First-principles data

When interstitial Po in PoO2 (Fm-3m) is calculated with HSE06, the transition level above valence band (+6/+4) is 0.85 eV, the transition level below conduction band (+6/+4) is 1.73 eV, the transition level above valence band (+4/+2) is 1.50 eV and the transition level below conduction band (+4/+2) is 1.09 eV.
We ran r2SCAN with HSE06 band edges on C on As's site in CdSiAsP (Cc) and found that its transition level above valence band (0/-1) is 0.02 eV and its transition level below conduction band (0/-1) is 1.79 eV.